DFT results

Mg2Sn2SiO8 [C2/m] by MACE-MPA-0 (machine-learned potential) -> volume of the unit cell 305.9 Å³, number of atoms in the cell 26
MoWIr4Ga2 [P4/mmm] by r2SCAN -> volume of the unit cell 114.9 Å³, number of formula units Z 1
Pt5Cu3 [Cmmm] by r2SCAN -> volume of the unit cell (Z = 2) 223.8 Å³
Hf5N4 [I4/m] by PET-OMAD-S (machine-learned potential) -> volume of the unit cell 227.0 Å³, number of atoms in the cell 18, volume per atom 12.61 Å³